We ran rigid-ion Morse (force field) on delafossite ScCuO2 (space group R-3m) and found that its volume of the unit cell (hexagonal axes, Z = 3) is 152.7 Å³.

We ran DFT-LDA on Al3GaS4F4 (space group P3m1) and found that its volume of the unit cell is 215.0 Å³ and its number of formula units Z is 1.